compound & symmetry & theory & remark & result \\
\hline
LiMn$_2$TiO$_6$ & P1 & r²SCAN+U & - & conventional cell volume (10 atoms) 97.90 Å³ \\
TaReS$_2$Se$_2$ & P-6m2 & PBE+D3(BJ) & - & conventional cell volume 115.5 Å³; number of atoms in the cell 6 \\
SrBi2O6 & P-31m & MACE-MPA-0+D3(BJ) (machine-learned potential) & - & conventional cell volume 146.6 Å³; number of atoms in the cell 9 \\
CaEuRh$_2$Sn$_4$ & Amm2 & r2SCAN & - & conventional cell volume (Z = 2) 363.4 Å³; volume per atom 22.71 Å³ \\
ZnCdSe$_2$ & P-4m2 & PBEsol & - & conventional cell volume 100.2 Å³; number of formula units Z 1; volume per atom 25.05 Å³ \\
Pa2Os2In & P4/mbm & r2SCAN & - & conventional cell volume (Z = 2) 209.7 Å³; volume per atom 20.97 Å³ \\
CaYB2Se6 & R-3 & r2SCAN & - & conventional cell volume (hexagonal axes, 30 atoms) 789.5 Å³ \\
Ga2SnVO4 & P-1 & r²SCAN+U+rVV10 & - & conventional cell volume 1021 Å³; number of atoms in the cell 80 \\
TaCo$_6$Al$_5$ & Cmmm & PET-OMat-S (machine-learned potential) & - & conventional cell volume 292.1 Å³; number of formula units Z 2 \\
VZr$_2$TaSi$_4$ & Pmm2 & PET-OMat-S (machine-learned potential) & - & conventional cell volume (Z = 1) 133.6 Å³ \\
Ta$_6$MoRh & Cmmm & LDA & - & conventional cell volume (Z = 2) 260.5 Å³ \\
LiBe$_4$ & I4/m & r2SCAN & - & conventional cell volume (Z = 2) 93.30 Å³ \\
MoFe$_2$B & Cmcm & r2SCAN & - & conventional cell volume (16 atoms) 171.0 Å³; volume per atom 10.69 Å³ \\
Cu$_5$AgZn$_6$ & Cmmm & r2SCAN & - & conventional cell volume 311.8 Å³; number of formula units Z 2; volume per atom 12.99 Å³ \\
BC$_8$N & Cc & r2SCAN & - & conventional cell volume 740.0 Å³; number of formula units Z 8; volume per atom 9.250 Å³ \\
BaMnO$_2$ & P2$_1$/m & r²SCAN+U & - & conventional cell volume (Z = 4) 280.6 Å³; volume per atom 17.54 Å³ \\
cubic LaH$_2$ & - & PET-OMat-S (machine-learned potential) & - & conventional cell volume 180.6 Å³; number of formula units Z 4 \\
LaSnSbO₆ & R3 & HSE06 & - & conventional cell volume (hexagonal axes) 366.4 Å³; number of formula units Z 3 \\
PtS$_2$ & P-3m1 & optB88-vdW & doubtful: it relaxed to a cell whose proportions differ from the given one's by over 8% & conventional cell volume 56.41 Å³; number of formula units Z 1 \\
HfSi$_4$C$_3$Ge$_2$ & I-4m2 & MACE-MPA-0 (machine-learned potential) & - & conventional cell volume 302.4 Å³; number of formula units Z 2 \\
SnGe$_2$SiTe$_8$ & P-4 & MACE-MPA-0 (machine-learned potential) & - & conventional cell volume 434.4 Å³; number of formula units Z 1 \\
Sc$_3$Fe$_2$CoSn$_3$ & P-62m & PBE & - & conventional cell volume 162.7 Å³; number of formula units Z 1 \\
TlBaI3 & Cmcm & r2SCAN & - & conventional cell volume (Z = 4) 953.0 Å³ \\
Sn3C2Ge & Cm & rSCAN & - & conventional cell volume 471.0 Å³; number of formula units Z 4 \\